| crystal | space group | case | method | remark | result |
|---|---|---|---|---|---|
| I4/mmm In(101) on Pm-3m NdZn(111) | - | - | r2SCAN+rVV10 | - | ideal work of separation 2.17 J m-2; minimum atom–atom distance between film and substrate 3.00 Å; work function of In minus that of NdZn 1.44 eV |
| ZrP2O7 (zirconium(IV) pyrophosphate) | Pnnm | chlorine atom occupying an oxygen lattice site, lattice site 8h, frac. coords 0.2 0.93 0.27, in the growth limit where the defect forms most readily | r2SCAN with HSE06 band edges | The perfect crystal gains by a distortion that a defect or a carrier set off in another calculation, so it is probably unstable at 0 K, and these numbers are for the undistorted form | formation energy (charge +1, Fermi level at VBM) -2.52 eV; formation energy (charge 0, Fermi level at VBM) 2.19 eV; formation energy (charge -1, Fermi level at VBM) 5.52 eV |
| InTl3Ba4As4 | Cm | - | optPBE-vdW | - | me* 0.38 m0 |
| P63/mmc Be(0001) on Pmc21 ScAlN2(010) [wurtzite (10-10)] | - | - | r2SCAN+rVV10 with HSE06 band edges | this method failed a lab check: a barrier's change between two metals on one substrate | n-type SBH 2.22 eV; p-type SBH 1.99 eV |
| RhCoZr4 | I422 | - | r2SCAN meta-GGA | - | magnetic moment per atom 0.00 μB/atom |
| ordered Mg0.5Zn0.5S | P-4m2 | sulfur-on-zinc antisite | r2SCAN with HSE06 band edges | - | ZPL energy for hole capture by the -1 charge state 2.19 eV; structural relaxation energy after a defect of charge -1 captures a hole 1.09 eV; mean phonon energy ħω for hole capture at q = -1 20 meV; lower bound on the Huang–Rhys factor S for hole capture in charge state -1 55.5; classical NMP hole-capture barrier (initial charge state -1) 0.27 eV; photoluminescence peak energy for radiative recombination of a valence-band hole with the defect in charge state -1 1.10 eV |
| Ra3Cm2MoO9 | P-3m1 | - | r2SCAN shifted to the HSE06 gap | - | zero-frequency electronic refractive index 2.21; electronic dielectric constant 4.87; RI at 589 nm 2.35; long-wavelength birefringence 0.001; birefringence Δn at 589 nm 0.005; energy at which direct absorption first reaches 1 per micrometre 2.57 eV |
| SnRu3Ti2 | P4/mmm | - | r2SCAN meta-GGA | - | real part ε1 of the complex permittivity for 633 nm light 18; imaginary permittivity ε″ at 633 nm 29 |
| Lu2Sn2O7 | Fd-3m | - | r2SCAN meta-GGA | - | density 8.50 g/cc; decomposition energy (negative if stable) -18 meV/atom; E_coh per atom 5.98 eV atom⁻¹ |
| Pt6RuNi | C2/m | - | r2SCAN meta-GGA | - | principal EFG component Vzz at the Ni site 6.25 ×10²¹ V/m²; EFG asymmetry parameter η at the Ni site 0.18; absolute value of the nuclear quadrupole coupling constant of nickel 24.5 MHz; highest Ni NQR frequency 12.3 MHz; principal EFG component Vzz at the Ru site 2.30 ×10²¹ V/m² |
| NiMgF6 | R-3 | - | r2SCAN+U | - | mean onsite force constant of the magnesium atoms 157 N/m; mean onsite force constant of the nickel atoms 761 N/m; mean onsite force constant of the fluorine atoms 170 N/m |
| Au5PdMg4 | C2/m | - | r2SCAN meta-GGA | - | bulk resistivity times mean free path along the axis where the product is largest 14.9 ×10⁻¹⁶ Ω m² |